Calculated properties

Formula & Space group & Functional & Result \\
\hline
C$_{16}$H$_{16}$Cl$_{2}$N$_{4}$O$_{6}$ & No. 2 & r2SCAN+rVV10 & principal EFG component V$_{zz}$ at the Cl site 3.88 ×10²¹ V/m²; Cl-site field-gradient asymmetry parameter 0.66; magnitude of e²qQ/h at the Cl site 7.67 MHz; frequency of the uppermost Cl NQR line 4.10 MHz \\
Li$_{4}$MgPt$_{2}$In & No. 115 & r²SCAN & principal EFG component V$_{zz}$ at the Mg site 0.30 ×10²¹ V/m²; Mg-site field-gradient asymmetry parameter 0.00; magnitude of e²qQ/h at the Mg site 1.42 MHz; frequency of the uppermost Mg NQR line 0.426 MHz \\
Pb2Mn3(HPO4)2(PO4)2 & P21/c & r2SCAN+U & principal EFG component V$_{zz}$ at the Pb site -10.6 ×10²¹ V/m²; Pb-site field-gradient asymmetry parameter 0.58; principal EFG component V$_{zz}$ at the H site 1.52 ×10²¹ V/m²; H-site field-gradient asymmetry parameter 0.18; magnitude of e²qQ/h at the H site 0.105 MHz; frequency of the uppermost H NQR line 0.084 MHz \\
Bi$_{7}$Sb & No. 8 & r2SCAN+rVV10 & principal EFG component V$_{zz}$ at the Sb site -6.91 ×10²¹ V/m²; Sb-site field-gradient asymmetry parameter 0.27; magnitude of e²qQ/h at the Sb site 90.7 MHz; frequency of the uppermost Sb NQR line 26.8 MHz \\
Pd$_{2}$SnTe & No. 14 & r²SCAN & principal EFG component V$_{zz}$ at the Sn site 8.20 ×10²¹ V/m²; Sn-site field-gradient asymmetry parameter 0.64; principal EFG component V$_{zz}$ at the Te site 11.3 ×10²¹ V/m²; Te-site field-gradient asymmetry parameter 0.62 \\
TiPd$_{2}$Au & No. 123 & r²SCAN & principal EFG component V$_{zz}$ at the Ti site 2.22 ×10²¹ V/m²; Ti-site field-gradient asymmetry parameter 0.00; magnitude of e²qQ/h at the Ti site 13.3 MHz; frequency of the uppermost Ti NQR line 2.84 MHz; principal EFG component V$_{zz}$ at the Pd site -5.58 ×10²¹ V/m²; Pd-site field-gradient asymmetry parameter 0.00 \\
C$_{10}$H$_{12}$CuN$_{6}$S$_{2}$ & No. 14 & r2SCAN+rVV10 & principal EFG component V$_{zz}$ at the Cu site -8.00 ×10²¹ V/m²; Cu-site field-gradient asymmetry parameter 0.26; magnitude of e²qQ/h at the Cu site 42.6 MHz; frequency of the uppermost Cu NQR line 21.5 MHz; principal EFG component V$_{zz}$ at the S site 20.2 ×10²¹ V/m²; S-site field-gradient asymmetry parameter 0.04 \\
CaPdZnAl & R3m & r²SCAN & principal EFG component V$_{zz}$ at the Ca site -3.07 ×10²¹ V/m²; Ca-site field-gradient asymmetry parameter 0.00; magnitude of e²qQ/h at the Ca site 3.03 MHz; frequency of the uppermost Ca NQR line 0.648 MHz; principal EFG component V$_{zz}$ at the Pd site 9.02 ×10²¹ V/m²; Pd-site field-gradient asymmetry parameter 0.00 \\